According to MACE-MPA-0 (machine-learned potential), MnRuP$_{4}$ (P2/m, #10) has a heat of formation of -0.5 eV/atom.
According to r²SCAN, TaCrMn (Imma, #74) has a heat of formation of 0.0 eV/atom.